Simulation summary

According to r2SCAN, Y₂ZrTc [Pnma] has a cell volume of 406.1 Å³ and a number of atoms in the cell of 16.
At the r2SCAN level, CaN₄ [P4/mbm] shows a cell volume of 129.1 Å³ and a number of atoms in the cell of 10.
According to PBEsol, InGa₂AlAs₄ [I4̄] has a cell volume of 384.2 Å³, a number of formula units Z of 2 and a volume per atom of 24.01 Å³.
According to PET-OMAD-S (machine-learned potential), MgSc₂HfO₆ [R3̄] has a cell volume (hexagonal axes) of 359.1 Å³ and a number of formula units Z of 3.
According to r2SCAN, bridgmanite (magnesium metasilicate) [Pnma] has a cell volume of 162.4 Å³ and a number of atoms in the cell of 20.
According to r2SCAN, Heusler ZrCu₂Al has a cell volume of 238.9 Å³ and a number of atoms in the cell of 16.
At the r2SCAN level, Np(BH₄)₃ [Fm3̄c] shows a cell volume of 1445 Å³ and a number of atoms in the cell of 128.
According to SevenNet-0 (machine-learned potential), SnGe₂O₆ [C2] has a cell volume of 280.5 Å³, a number of atoms in the cell of 18 and a volume per atom of 15.58 Å³.